Calculated properties

Q: What does r2SCAN+rVV10 and r2SCAN give for In7S10 (R32)?
A: The maximum longitudinal piezoelectric coefficient e33* is 0.22 C/m², the maximum longitudinal piezoelectric strain constant is 9.5 pC/N, the max. shear d coefficient is 19.0 pC/N, the hydrostatic piezoelectric strain coefficient (magnitude) is 0.0 pC/N, the max. longitudinal piezo voltage constant g is 109 mV m/N and the largest squared electromechanical coupling coefficient for thickness vibration is 1.7 %.

Q: What does DFT-r2SCAN give for CdBeO2 (I-42d)?
A: The maximum longitudinal piezoelectric coefficient e33* is 1.02 C/m², the maximum longitudinal piezoelectric strain constant is 6.5 pC/N, the max. shear d coefficient is 20.6 pC/N, the hydrostatic piezoelectric strain coefficient (magnitude) is 0.0 pC/N, the max. longitudinal piezo voltage constant g is 59.3 mV m/N and the largest squared electromechanical coupling coefficient for thickness vibration is 3.6 %.

Task: estimate the DFT-r2SCAN result for lisitsynite (KSi2BO6).
Answer: maximum longitudinal piezoelectric coefficient e33* 0.05 C/m², maximum longitudinal piezoelectric strain constant 0.5 pC/N, max. shear d coefficient 2.2 pC/N, hydrostatic piezoelectric strain coefficient (magnitude) 0.0 pC/N, max. longitudinal piezo voltage constant g 10.2 mV m/N and largest squared electromechanical coupling coefficient for thickness vibration 0.0 %

Q: What does DFT-r2SCAN give for ordered Hf0.5Ti0.5O2 (P21212)?
A: The maximum longitudinal piezoelectric coefficient e33* is 0.13 C/m², the maximum longitudinal piezoelectric strain constant is 1.0 pC/N, the max. shear d coefficient is 5.1 pC/N, the hydrostatic piezoelectric strain coefficient (magnitude) is 0.0 pC/N, the max. longitudinal piezo voltage constant g is 2.0 mV m/N and the largest squared electromechanical coupling coefficient for thickness vibration is 0.0 %.

Task: estimate the r2SCAN+rVV10 and r2SCAN result for Ba2SmInSe5 (Cmc21).
Answer: maximum longitudinal piezoelectric coefficient e33* 0.21 C/m², maximum longitudinal piezoelectric strain constant 4.9 pC/N, max. shear d coefficient 9.1 pC/N, hydrostatic piezoelectric strain coefficient (magnitude) 3.1 pC/N, max. longitudinal piezo voltage constant g 41.3 mV m/N and largest squared electromechanical coupling coefficient for thickness vibration 0.6 %

Q: What does DFT-r2SCAN give for Cu2InAlS4 (I-4)?
A: The maximum longitudinal piezoelectric coefficient e33* is 0.26 C/m², the maximum longitudinal piezoelectric strain constant is 3.0 pC/N, the max. shear d coefficient is 6.0 pC/N, the hydrostatic piezoelectric strain coefficient (magnitude) is 0.0 pC/N, the max. longitudinal piezo voltage constant g is 36.2 mV m/N and the largest squared electromechanical coupling coefficient for thickness vibration is 0.6 %.

Task: estimate the DFT-r2SCAN result for Y2Ag2Se3S (Cm).
Answer: maximum longitudinal piezoelectric coefficient e33* 0.17 C/m², maximum longitudinal piezoelectric strain constant 2.1 pC/N, max. shear d coefficient 9.3 pC/N, hydrostatic piezoelectric strain coefficient (magnitude) 0.5 pC/N, max. longitudinal piezo voltage constant g 13.8 mV m/N and largest squared electromechanical coupling coefficient for thickness vibration 0.2 %

Q: What does DFT-r2SCAN give for CaLa4Si3O13 (P63)?
A: The maximum longitudinal piezoelectric coefficient e33* is 0.34 C/m², the maximum longitudinal piezoelectric strain constant is 1.3 pC/N, the max. shear d coefficient is 11.7 pC/N, the hydrostatic piezoelectric strain coefficient (magnitude) is 2.5 pC/N, the max. longitudinal piezo voltage constant g is 8.9 mV m/N and the largest squared electromechanical coupling coefficient for thickness vibration is 0.4 %.

Q: What does r2SCAN+rVV10 and r2SCAN give for Ba2SnSb2 (Cmc21)?
A: The maximum longitudinal piezoelectric coefficient e33* is 0.28 C/m², the maximum longitudinal piezoelectric strain constant is 7.5 pC/N, the max. shear d coefficient is 20.8 pC/N, the hydrostatic piezoelectric strain coefficient (magnitude) is 1.0 pC/N, the max. longitudinal piezo voltage constant g is 46.6 mV m/N and the largest squared electromechanical coupling coefficient for thickness vibration is 1.0 %.